Calculated properties

| Compound | Space group | Theory | Optical absorption per unit volume of a small spherical particle in water between 400 and 700 nm [μm²/μm³] | Optical absorption per unit volume of a small spherical particle in water between 700 and 1350 nm [μm²/μm³] |
|---|---|---|---|---|
| tetragonal Ga6AuY | P4/mmm, #123 | r2SCAN | 10 | 3.5 |
| tetragonal AuCoZr4 | P4/mcc, #124 | r2SCAN | 16 | 4.0 |